Computed values

r2SCAN gives CoOs<sub>2</sub>B<sub>2</sub> (P4/mbm) (remark: the magnetic order is undecided) a total magnetic moment of 0.00 μB per formula unit.
PBE gives Y<sub>3</sub>Co<sub>6</sub>NiC<sub>2</sub> (P6<sub>3</sub>/mmc) a total magnetic moment of 0.00 μB per formula unit.